Crystal	Symmetry	System	Theory	Remark	Result
monoclinic Br<sub>4</sub>InNa<sub>2</sub>Rb	P2/m	-	r²SCAN+SOC	-	r2SCAN band gap with spin-orbit coupling 3.01 eV
trigonal Al<sub>2</sub>Fe<sub>3</sub>Ga	P-3m1	-	PBEsol+DMFT	-	maximum PM-phase persistent d-shell moment 0.645 μB; largest unscreened (instantaneous) d-shell local moment 1.768 μB; quasiparticle mass renormalization 1.745
rhombohedral Au<sub>2</sub>BaGa<sub>2</sub>Mg<sub>2</sub>	R-3m	-	DFT-r2SCAN	-	absorptive part of the interband relative permittivity at 3 eV 9.3; absorptive part of the interband relative permittivity at 5 eV 5.9
monoclinic GaInO<sub>2</sub>P<sub>2</sub>Zn<sub>2</sub>	Pm	(1,1) superlattice	WC	doubtful: it includes the strain energy of another functional's geometry	enthalpy of formation -0.73 eV per atom